Calculated properties

potassium lead cadmium telluride K2PbCd2Te4 (C2/m, #12) by DFT-HSE06 -> theoretical smallest direct gap 2.04 eV, theoretical electronic band gap Eg with SOC included 1.56 eV, theoretical direct band gap with SOC 1.74 eV
lithium gallium tin phosphide LiGa3SnP4 (P3m1, #156) by DFT-HSE06 -> theoretical smallest direct gap 2.28 eV
Ga4SnSb2Se (I-42m, #121) by DFT-HSE06 -> theoretical smallest direct gap 0.58 eV, theoretical electronic band gap Eg with SOC included 0.44 eV
ZnAlAsSe (Pmn21, #31) by DFT-HSE06 -> theoretical smallest direct gap 2.49 eV, theoretical electronic band gap Eg with SOC included 2.41 eV
AgCd2(PO4)2 (P-1, #2) by DFT-HSE06 -> theoretical smallest direct gap 2.27 eV
nickel vanadium oxide NiV2O6 (P21/c, #14) by r²SCAN+U -> theoretical smallest direct gap 2.06 eV
langasite-type Ba3Ga3NbSi2O14 by GW (G0W0 from r²SCAN) -> theoretical smallest direct gap 6.03 eV, Z factor at the valence band edge 0.77, quasiparticle weight at the conduction band minimum 0.81, theoretical electronic band gap Eg with SOC included 5.94 eV, theoretical direct band gap with SOC 6.03 eV
KNa2BN2 (I4/mmm, #139) by DFT-HSE06 -> theoretical smallest direct gap 3.49 eV, theoretical electronic band gap Eg with SOC included 3.09 eV
lanthanum vanadium fluoride LaVF5 (C2/c, #15) by DFT-HSE06 -> theoretical smallest direct gap 3.40 eV
cobalt technetium oxide CoTcO3 (R-3, #148) by DFT-r2SCAN -> theoretical smallest direct gap 1.41 eV
Ge, on the r2SCAN structure by CAM-B3LYP -> theoretical smallest direct gap 2.73 eV
cesium technetium fluoride CsTcF5 (Pmc21, #26) by DFT-HSE06 -> theoretical smallest direct gap 4.23 eV
Be2GaGeSiN5 (Cmc21, #36) by DFT-HSE06 -> theoretical smallest direct gap 4.29 eV, theoretical electronic band gap Eg with SOC included 4.29 eV
C13H13ClCuN2O3 (P-1, #2) by DFT-HSE06 -> theoretical smallest direct gap 3.23 eV
strontium gallium phosphide Sr3Ga2P4 (Pnnm, #58) by DFT-HSE06 -> theoretical smallest direct gap 1.19 eV, theoretical electronic band gap Eg with SOC included 1.18 eV
barium yttrium aluminum telluride BaYAlTe4 (P21/m, #11) by DFT-HSE06 -> theoretical smallest direct gap 1.71 eV, theoretical electronic band gap Eg with SOC included 1.26 eV, theoretical direct band gap with SOC 1.66 eV